Calculations on Cd4 S2 Se1 Te1 (I-4) with G0W0 from r²SCAN (with r²SCAN's spin-orbit coupling added) yield a calculated least direct gap by G0W0 with spin-orbit coupling of 1.78 eV and a calculated excess of the least direct gap over the band gap by G0W0 with spin-orbit coupling of 0.00 eV.
Calculations on SrS2O6 (R-3) with G0W0 from r²SCAN (with r²SCAN's spin-orbit coupling added) yield a calculated least direct gap by G0W0 with spin-orbit coupling of 8.58 eV and a calculated excess of the least direct gap over the band gap by G0W0 with spin-orbit coupling of 0.09 eV.
Calculations on ZnS (zinc sulfide) (R3m) with G0W0 from r²SCAN (with r²SCAN's spin-orbit coupling added) yield a calculated least direct gap by G0W0 with spin-orbit coupling of 3.72 eV and a calculated excess of the least direct gap over the band gap by G0W0 with spin-orbit coupling of 0.00 eV.
With G0W0 from r²SCAN (with r²SCAN's spin-orbit coupling added), we obtain for Cd2Ge2As3P (C2) a calculated least direct gap by G0W0 with spin-orbit coupling of 0.64 eV and a calculated excess of the least direct gap over the band gap by G0W0 with spin-orbit coupling of 0.00 eV.
With G0W0 from r²SCAN (with r²SCAN's spin-orbit coupling added), we obtain for BiTeI (bismuth telluroiodide) (P3m1) a calculated least direct gap by G0W0 with spin-orbit coupling of 0.74 eV and a calculated excess of the least direct gap over the band gap by G0W0 with spin-orbit coupling of 0.02 eV.
Calculations on Na1 Sb1 Se2 (R-3m) with G0W0 from r²SCAN (with r²SCAN's spin-orbit coupling added) yield a calculated least direct gap by G0W0 with spin-orbit coupling of 1.44 eV and a calculated excess of the least direct gap over the band gap by G0W0 with spin-orbit coupling of 0.25 eV.
With G0W0 from r²SCAN (with r²SCAN's spin-orbit coupling added), we obtain for H6 Li2 N2 Te1 (C2/m) a calculated least direct gap by G0W0 with spin-orbit coupling of 4.11 eV and a calculated excess of the least direct gap over the band gap by G0W0 with spin-orbit coupling of 0.00 eV.
Calculations on As3 Be2 P1 Si2 (C2) with G0W0 from r²SCAN (with r²SCAN's spin-orbit coupling added) yield a calculated least direct gap by G0W0 with spin-orbit coupling of 1.88 eV and a calculated excess of the least direct gap over the band gap by G0W0 with spin-orbit coupling of 0.07 eV.